Task: estimate the r²SCAN result for MoTi₂ZrN₄ in R3m ((0001) in-plane biaxial strain of -1%).
Answer: volume 10.2 Å3/atom

Q: What does r²SCAN give for GaAu₈Y₂ in Immm?
A: The real part of the dielectric function at 633 nm is -9.8 and the imaginary part of the dielectric function at 633 nm is 19.